crystal, space group, method, remark, result
SrSnS₂, Cm, r²SCAN + spin-orbit coupling, "The undoped crystal's own electrons and holes change the coefficient by 10 μV/K or more up to 10¹⁸ per cm³ at 900 K, and the second set's often at heavier doping and lower temperature too. Those values hang on the gap, and on giving electrons and holes the same relaxation time. r2SCAN usually makes a gap too narrow. HSE06 gives these bands a gap of 0.82 eV", "undoped conductivity over relaxation time (best conducting, 300 K) 1.1e-05 ×10¹⁸ per Ω m s; undoped conductivity over relaxation time (best conducting, 600 K) 0.015 ×10¹⁸ per Ω m s; undoped conductivity over relaxation time (best conducting, 900 K) 0.22 ×10¹⁸ per Ω m s; undoped conductivity over relaxation time (second, 300 K) 6.5e-06 ×10¹⁸ per Ω m s; undoped conductivity over relaxation time (second, 600 K) 0.0081 ×10¹⁸ per Ω m s; undoped conductivity over relaxation time (second, 900 K) 0.11 ×10¹⁸ per Ω m s"
Ba₃Te₂Se, P3̄m1, r²SCAN + spin-orbit coupling, -, undoped conductivity over relaxation time (900 K) 0.00017 ×10¹⁸ per Ω m s
Ba2TeSe5, Cm, r²SCAN + spin-orbit coupling, "The undoped crystal's own electrons and holes change the coefficient by 10 μV/K or more up to 10¹⁸ per cm³ at 600 K and up to 10¹⁹ at 900 K, and the second set's often at heavier doping and lower temperature too. Those values, of which some even have their sign reversed, hang on the gap, and on giving electrons and holes the same relaxation time. r2SCAN usually makes a gap too narrow. HSE06 gives these bands a gap of 0.99 eV", undoped conductivity over relaxation time (300 K) 1.7e-05 ×10¹⁸ per Ω m s; undoped conductivity over relaxation time (600 K) 0.022 ×10¹⁸ per Ω m s; undoped conductivity over relaxation time (900 K) 0.33 ×10¹⁸ per Ω m s
WMoS4, Amm2, r²SCAN + spin-orbit coupling, "The undoped crystal's own electrons and holes change the coefficient by 10 μV/K or more up to 10¹⁸ per cm³ at 900 K, and the second set's often at heavier doping and lower temperature too. Those values hang on the gap, and on giving electrons and holes the same relaxation time. r2SCAN usually makes a gap too narrow. HSE06 gives these bands a gap of 1.49 eV", undoped conductivity over relaxation time (600 K) 0.00020 ×10¹⁸ per Ω m s; undoped conductivity over relaxation time (900 K) 0.013 ×10¹⁸ per Ω m s